DFT results

triclinic C<sub>23</sub>H<sub>22</sub>BrN<sub>3</sub>O<sub>3</sub> [P1, triclinic]
functional: r2SCAN+rVV10
unit cell volume (Z = 1): 492.4 Å³

AlTaO4 [Pbcn]
functional: r2SCAN
unit cell volume (Z = 4): 240.0 Å³

Hf4Cr [I4/m]
functional: PBEsol
unit cell volume: 192.9 Å³
number of formula units Z: 2

cubic Ba<sub>3</sub>CaO<sub>4</sub> [Pm-3m, cubic]
functional: LDA
unit cell volume: 151.5 Å³
number of formula units Z: 1

TlPO3 [P21/c]
functional: SevenNet-0 (machine-learned potential)
unit cell volume (Z = 4): 351.5 Å³

orthorhombic MnPt<sub>2</sub> [Pnma, orthorhombic]
functional: PBEsol
unit cell volume: 171.6 Å³
number of atoms in the cell: 12
volume per atom: 14.30 Å³

trigonal Zr(HPO<sub>3</sub>)<sub>2</sub> [P-3m1, trigonal]
functional: vdW-DF3-opt2
unit cell volume (11 atoms): 138.8 Å³

orthorhombic SrNi<sub>10</sub>P<sub>6</sub> [Pnma, orthorhombic]
functional: r2SCAN
unit cell volume (68 atoms): 882.6 Å³